Calculated properties

| formula | space group | system | theory | result |
|---|---|---|---|---|
| monoclinic InNbO4 | P2/c, No. 13 | W_Nb | DD-RSH-CAM | ZPL for capture of a valence-band hole (initial charge state 0) 4.37 eV; reorganisation energy λ for hole capture by a centre of charge 0 0.99 eV; avg. phonon energy (h⁺ capture at q = 0) 90 meV; lower limit of the Huang-Rhys parameter for hole capture at q = 0 11.0; classical barrier ΔE_b for non-radiative hole capture in the 0 charge state 2.86 eV; E_em (radiative h⁺ capture, initial charge 0) 3.37 eV |
| rhombohedral InAl4N4As | R3m, No. 160 | - | PET-OMat-S (machine-learned potential) | bulk elastic modulus 128 GPa |
| monoclinic Ge3SeS2 | P2_1/m, No. 11 | at 300 K | r2SCAN+rVV10 | phonon thermal conductivity (κ_ph) 2.1 W m-1 K-1; monoisotopic lattice thermal conductivity 2.1 W m-1 K-1; phonon thermal conductivity for a grain size of 100 nm 1.8 W m-1 K-1; lattice thermal diffusivity (D_lat) 1.2 mm²/s; isochoric volumetric heat capacity 1.80 MJ/(m³ K); anharmonic phonon linewidth as a percentage of phonon frequency (weighted by heat capacity) 3.3 |
| rhombohedral Sn3GeS4 | R3, No. 146 | - | r2SCANh | cell volume per atom 24.9 A^3/atom |
| Sc2TaRh9 | P4/mmm | - | DFT-r2SCAN | interband contribution to ε_2 at 0.5 eV 55; interband contribution to ε_2 at 0.75 eV 43; interband contribution to ε_2 at 1 eV 66; interband contribution to ε_2 at 1.25 eV 64; interband contribution to ε_2 at 1.5 eV 44; interband contribution to ε_2 at 2 eV 23 |
| trigonal CsBiSnCl6 | P312, No. 149 | - | r2SCAN+rVV10 | Cl quadrupolar coupling magnitude 13.8 MHz; frequency of the uppermost Cl NQR line 7.91 MHz |
| C2H16Ga9N | P21 | - | PBEsol+D3(BJ) | calculated smallest direct gap 1.898 eV |
| monoclinic In2Te5 | C2/m, No. 12 | +1.5% uniaxial strain along [010] | rVV10 | lowest ω_opt(Γ) (< 0 if imaginary) 32.60 cm^-1 |
| rhombohedral Ca4NiO6 | R-3c, No. 167 | H_i | r2SCAN with HSE06 band edges | ZPL for capture of a valence-band hole (initial charge state 0) 1.76 eV; reorganisation energy λ for hole capture by a centre of charge 0 0.86 eV; avg. phonon energy (h⁺ capture at q = 0) 55 meV; lower limit of the Huang-Rhys parameter for hole capture at q = 0 15.7; classical barrier ΔE_b for non-radiative hole capture in the 0 charge state 0.24 eV; E_em (radiative h⁺ capture, initial charge 0) 0.90 eV |
| rhombohedral SrNiH6 | R-3m, No. 166 | (11-20) facet, 9.3 Å film | MACE-MPA-0+D3(BJ) (machine-learned potential) | E_surf 0.88 J m⁻² |
| monoclinic Ga3AlNAs3 | Pm, No. 6 | +1% biaxial strain in the (001) plane | GFN1-xTB (tight binding) | lowest ω_opt(Γ) (< 0 if imaginary) 42.20 cm^-1 |
| rhombohedral La3Pt4 | R-3, No. 148 | - | SOGGA | DOS within ~0.4 eV of E_F 0.499 states/eV per atom |